Compound, Space group, System, Functional, Remark, Result, observed
YbCmSe₃, Cmcm, -, HSE, -, calculated energy gap 0.89 eV, -
Y₂CrPt₃Ge₄, P-4m2, -, r²SCAN, -, per-atom electron population of the occupied Ge(4s) states 1.4; centre of gravity of the occupied Ge 4s states with respect to the Fermi energy -9.30 eV; per-atom electron population of the occupied Ge(4p) states 3.0; centre of gravity of the occupied Ge 4p states with respect to the Fermi energy -3.88 eV, -
double perovskite La₂CuIrO₆, P-1, -, HSE, -, calculated minimum vertical gap between the valence and conduction bands 0.83 eV, -
Pt₂CoAl, P4/mmm, -, r²SCAN, -, magnetization M 0.00 μB per atom, -
HgZn4S3Se2, R3m, -, GGA-PBEsol, without LO-TO splitting, highest Γ-point phonon frequency 329 cm-1, -
Y₂MgZrN, P4/mmm, -, r²SCAN, -, Vzz(Zr) -20.3 ×10²¹ V/m²; Zr quadrupolar asymmetry parameter ηQ 0.00; size of the Zr NMR quadrupolar coupling CQ 86.5 MHz; highest ν_NQR(Zr) 25.9 MHz; Vzz(N) -1.11 ×10²¹ V/m²; N quadrupolar asymmetry parameter ηQ 0.00, -
Li₄AuNI₂, Immm, -, r²SCAN, -, average volume per atom 21.3 Å^3/atom, -
KCuCl₂, I-42d, -0.75% biaxial strain in the (001) plane, DD-RSH-CAM, -, "calculated direct gap Eg,dir 5.337 eV", -
Sc₂PtAu, Fm-3m, -, r²SCAN, -, "absorption cross section per particle volume (C_abs/V) for a small sphere immersed in water, 400 to 700 nm 30 μm²/μm³; absorption cross section per particle volume (C_abs/V) for a small sphere immersed in water, 700 to 1350 nm 6.3 μm²/μm³", -
Ga₂I₃, P2₁/c, -, r²SCAN+rVV10, -, hull distance 9 meV/atom; atomisation energy per atom 2.52 eV atom⁻¹; calculated density 4.70 g/cc; formation energy with SOC -0.427 eV atom⁻¹, -
bismuth-II, -, "(100) slab, Bi termination above Bi", r²SCAN+rVV10, -, specific surface energy 0.46 J m-2, Bi (phase not stated): mean surface energy 0.55 J/m² (523 K)
Sr₂CuMnO₃S, P4/nmm, -, r²SCAN, -, avg. Bader vol. (Sr) 16.3 Å³; avg. Bader vol. (Cu) 12.4 Å³; avg. Bader vol. (Mn) 8.5 Å³; avg. Bader vol. (O) 13.6 Å³; avg. Bader vol. (S) 23.0 Å³, -